TaSi$_{2}$(10-11)/Si$_{2}$N$_{2}$O(110) junction
functional: r²SCAN+rVV10
remark: this method failed a lab check: work of separation
work of separation W$_{sep}$: 2.01 J/m^2

R-3m YOF(0001) on P42/mnm SnO2(100)
functional: r²SCAN+rVV10
work of separation W$_{sep}$: 1.14 J/m^2
minimum interfacial distance: 2.04 Å
interface dipole potential step ΔV: -1.09 eV